DFT results

Q: What does HSE06 give for Ca on Ga's site next to Ge on Ga's site in wurtzite GaN (space group P63mc)?
A: The net magnetic moment of the defect with charge +1 is 1 Bohr magnetons and the net magnetic moment of the defect with charge 0 is 0 Bohr magnetons.

Q: What does r²SCAN with HSE06 band edges give for the point defect H(i) in Cs2UO2(P2O7) (space group Pmmn) (growth conditions most conducive to defect formation)?
A: The defect formation energy ΔHD,q (q = +1, EF = EV) is -2.12 eV, the defect formation energy ΔHD,q (q = 0, EF = EV) is 0.83 eV and the defect formation energy ΔHD,q (q = -1, EF = EV) is 6.04 eV.

Q: What does r2SCAN give for MnRh6Ga (space group P4/mmm)?
A: The occupation n_4p per Ga atom is 2.2 and the occupied Ga 4p band center relative to the Fermi level is -4.02 eV.

Q: What does r2SCAN give for a dilute Zn solute in trigonal V6C5 (remark: it replaces V)?
A: The heat of solution ΔH_sol at the solubility limit is 2.45 eV and the change in volume on solute incorporation is 1.8 Å³ per solute atom.

Task: estimate the r²SCAN+U result for CaMo2O4 (space group Fd-3m) (temp. 600 K).
Answer: κph 6.3 W/(m K), κL (isotopically pure) 6.4 W/(m K), lattice thermal conductivity including grain-boundary scattering (100 nm grains) 4.7 W/(m K), lattice contribution to the thermal diffusivity 2.2 mm²/s, isochoric heat capacity per unit volume 2.84 MJ/(m³ K) and Cv-weighted anharmonic phonon linewidth as % of frequency 1.9

Q: What does r²SCAN+rVV10 give for a (121)-oriented surface of CuC5N2H5I (space group P-1) (outermost layer I, subsurface H and 2 H)?
A: The γ_surf is 0.17 J/m².

Q: What does PET-OMAD-S+D3(BJ) (machine-learned potential) give for GaAl5P4As2 (space group Cm) (+1% (001) biaxial strain)?
A: The strain-induced change in total energy is 1.755 meV atom⁻¹ and the average in-plane normal stress (+ tensile, − compressive) is 1.344 GPa.

Q: What does r2SCAN give for RhSnTe (space group P2_1/c) (temp. 600 K)?
A: The median free path ℓ of the phonons that carry heat is 37 nm, the v_median of heat-carrying phonons is 2.2 km/s and the median relaxation time τ of the heat carriers is 15 ps.

Task: estimate the r2SCAN result for Rh4Ir5 (space group I4/mmm).
Answer: magnetic moment per atom 0.00 μB per atom

Q: What does r2SCAN give for CaMgAu2Ga2 (space group P-3m1)?
A: The unscreened Drude plasma energy is 6.15 eV, the minimum unscreened ħω_p over polarizations is 3.88 eV, the energy of the lowest-lying plasmon is 12.70 eV, the plasmonic quality factor −ε1/ε2 at 633 nm is 0.80, the solar-weighted absorptance of an optically thick sample is 36 % and the light transmittance τv of a 10 nm layer is 36 %.

Task: estimate the r²SCAN+rVV10 result for NiCo2Nb4Se12 (space group C2/m).
Answer: cell volume per atom 21.0 A^3/atom

Task: estimate the r2SCAN result for Ca3Mn2O6 (space group I4/mmm).
Answer: AFM ordering temperature (TN) 191 K, mean-field ordering temperature 422 K, θCW -450 K, magnon bandwidth 59 meV and largest spin-wave velocity 18 km/s